Computed values

As measured, GaS (hexagonal, P63/mmc) has a formation enthalpy of -209.2 kJ/mol (298 K). According to DFT (r2SCAN), gallium monosulfide [No. 194] (starting prototype: wurtzite) has an energy of formation of -0.41 eV per atom.
According to SOGGA11-X, Na2Be2PAs [No. 187] has a theoretical band gap of 3.61 eV.
At the r²SCAN, without spin-orbit coupling, over all directions level, Ca2CdZnS4 [No. 121] shows a mean electron mass of 0.28 electron masses.
At the rev-vdW-DF2 level, Ti2SnSe6 [No. 162] (at p = 1 GPa) shows a volume of 22.6 Å³ per atom.
At the hybrid DFT (HSE06) level, the Fe interstitial adjacent to a substitutional Ga impurity in elemental silicon-I (remark: at or just beyond a band edge in HSE06) shows a transition level above valence band (0/-1) of 1.22 eV and a transition level below conduction band (0/-1) of -0.07 eV.
According to DFT (r2SCAN), Fe8N [I4/mmm] has a resistivity times mean free path along worst axis of 22.2 ×10⁻¹⁶ Ω m² and a spin polarisation of current of -20 %.
According to hybrid DFT (HSE06), a Zr interstitial in Hf3ZrO8 [No. 121] (remark: further charges may be stable) has a transition level above valence band (+3/+2) of 3.80 eV, a transition level below conduction band (+3/+2) of 2.38 eV, a transition level above valence band (+2/+1) of 4.44 eV and a transition level below conduction band (+2/+1) of 1.74 eV.
At the hybrid DFT (HSE06) level, a N-for-O substitution in A-type lanthanum(III) oxide shows a metastable transition level above valence band (+1/0) of 1.77 eV and a metastable transition level below conduction band (+1/0) of 3.54 eV.